Calculated properties

Calculations on SrFeAl2 (space group Cmcm) with r2SCAN (remark: not the ground state) yield a unit cell volume of 351.3 Å³, a number of formula units Z of 4 and a volume per atom of 21.96 Å³.
Calculations on BaPd2Sb2 (space group P4/mmm) with r2SCAN yield a unit cell volume (Z = 1) of 129.5 Å³.
With PBE+D3, we obtain for trigonal Te (space group P3121) a unit cell volume of 100.1 Å³ and a number of atoms in the cell of 3.
With r2SCAN, we obtain for ordered Hf0.5Ti0.5O2 (space group P2/c) a unit cell volume of 152.4 Å³, a number of atoms in the cell of 12 and a volume per atom of 12.70 Å³.